DFT results

* MgIn2Sc3Cu6 in #71: DFT-r2SCAN unit-cell volume (24 atoms) 385.3 Å³
* orthorhombic PdS2: MS2 unit-cell volume (12 atoms) 245.9 Å³, volume per atom 20.49 Å³
* CoN in #187: MS-PBEl unit-cell volume (2 atoms) 15.88 Å³
* HfZrVS6 in #156: rev-vdW-DF2 unit-cell volume (Z = 1) 184.3 Å³
* HeTi8C4 in R-3m: DFT-r2SCAN unit-cell volume (hexagonal axes) 493.0 Å³, number of atoms in the cell 39
* Y4MnZn in #2: DFT-r2SCAN unit-cell volume (Z = 2) 320.8 Å³
* Ca2LaRu in #62: DFT-r2SCAN unit-cell volume (Z = 4) 500.0 Å³
* GdY3V4O16 in C222: DFT-r2SCAN unit-cell volume (48 atoms) 644.2 Å³, volume per atom 13.42 Å³
* CdZnSeTe in #156: DFT (LDA) unit-cell volume 107.3 Å³, number of formula units Z 1
* Ag2TcBr6 in #162: DFT-r2SCAN unit-cell volume 240.2 Å³, number of atoms in the cell 9
* SnBiAs2 in #160: DFT (LDA) unit-cell volume (hexagonal axes, 12 atoms) 302.1 Å³
* CuPdP2O7 in C2/c: DFT-r2SCAN unit-cell volume (Z = 4) 535.5 Å³, volume per atom 12.17 Å³
* Ge2SSe3 in C2: DFT-PBEsol unit-cell volume 312.7 Å³, number of atoms in the cell 12, volume per atom 26.06 Å³
* In2BN in #28: r2SCAN+rVV10 unit-cell volume 309.3 Å³, number of atoms in the cell 16
* InGa3Sb4 in P3m1: MACE-MPA-0 (machine-learned potential) unit-cell volume 500.8 Å³, number of atoms in the cell 16
* SrCu2Zn9 in #141: DFT-r2SCAN unit-cell volume (48 atoms) 741.6 Å³
* zinc-blende AlAs in #216: GFN1-xTB (tight binding) unit-cell volume (8 atoms) 173.5 Å³, volume per atom 21.69 Å³
* KNbSe2 in #187: r2SCAN+rVV10 unit-cell volume 90.12 Å³, number of formula units Z 1, volume per atom 22.53 Å³
* PdSn2 in #225: DFT-HSE06 unit-cell volume (12 atoms) 270.1 Å³
* WMo in Cmmm: AM05 unit-cell volume 61.86 Å³, number of formula units Z 2
* InGaSe2 in #123: DFT-r2SCAN unit-cell volume 92.01 Å³, number of formula units Z 1
* PbGe2SiTe5 in #8: MACE-MPA-0 (machine-learned potential) unit-cell volume 562.8 Å³, number of formula units Z 2, volume per atom 31.27 Å³
* Sn3SiGe4 in #42: DFT-r2SCAN unit-cell volume 857.6 Å³, number of formula units Z 4
* orthorhombic perovskite LaInO3: DFT (LDA) unit-cell volume 270.6 Å³, number of formula units Z 4
* C12H36AgBiI12N4 in #2: r2SCAN+rVV10 unit-cell volume (66 atoms) 972.8 Å³
* Sr2VInAl2S8 in #111: r2SCAN+rVV10 unit-cell volume (14 atoms) 341.0 Å³, volume per atom 24.36 Å³
* SrCa3Pd4In2 in #1: SevenNet-0 (machine-learned potential) unit-cell volume 243.0 Å³, number of formula units Z 1
* InS in #139: r2SCAN+rVV10 unit-cell volume (Z = 4) 175.9 Å³
* HfTi3Si2C6 in #156: PET-OMat-S (machine-learned potential) unit-cell volume 153.8 Å³, number of formula units Z 1, volume per atom 12.82 Å³
* BaCaNb2O6 in #123: MACE-MPA-0 (machine-learned potential) unit-cell volume 137.1 Å³, number of atoms in the cell 10
* CaP in #189: BEEF-vdW unit-cell volume 293.6 Å³, number of atoms in the cell 12
* Rb2O3(ClO4) in #38: DFT-r2SCAN unit-cell volume 344.0 Å³, number of formula units Z 2